ZrO2-Ta2O5-HfO2 glass (molar ratio 70.5:13.6:15.9) / r2SCAN+rVV10 (remark: a learned potential made the glass; this method failed its lab check; its conductivities tend to be low) / Allen-Feldman thermal conductivity at 100 K 0.443 W m⁻¹ K⁻¹ / Allen-Feldman thermal conductivity at 150 K 0.627 W m⁻¹ K⁻¹ / Allen-Feldman thermal conductivity at 200 K 0.761 W m⁻¹ K⁻¹ / Allen-Feldman thermal conductivity at 250 K 0.858 W m⁻¹ K⁻¹ / Allen-Feldman thermal conductivity at 400 K 1.01 W m⁻¹ K⁻¹ / Allen-Feldman thermal conductivity at 500 K 1.06 W m⁻¹ K⁻¹
Ag2NiF4 (#55) / r2SCAN meta-GGA / atomic volume 13 Å³ per atom
F-43m TiPtGe(100) on F-43m ZnTe(100), fit 2 / r2SCAN+rVV10 with HSE06 band edges / VBM of TiPtGe relative to ZnTe 0.594 eV / CBM of TiPtGe relative to ZnTe 0.0649 eV
Cd2HgZnSe4 (#25) / MACE-MPA-0 (machine-learned potential) / heat of formation -0.5 eV per atom
calcium selenogallate (CaGa2Se4) (#97), Si_Ga / r2SCAN+rVV10 with HSE06 band edges (remark: further charges may be stable) / E(+1/-1) - E_VBM 2.37 eV / E_CBM - E(+1/-1) 0.25 eV
PbIn2PaCl8 (#10) / r2SCAN+rVV10 / magnetic polarization J 0.031 T
CsPtO3 (P63/mmc) / r2SCAN meta-GGA / average Bader charge of Cs 0.91 e / average Bader charge of Pt 1.70 e / average Bader charge of O -0.87 e
CaCoNpO6 (#163) / r2SCAN+U / average atomic basin volume of calcium from Bader analysis 12.2 Å3 / average atomic basin volume of cobalt from Bader analysis 7.2 Å3 / average atomic basin volume of neptunium from Bader analysis 13.2 Å3 / average atomic basin volume of oxygen from Bader analysis 13.9 Å3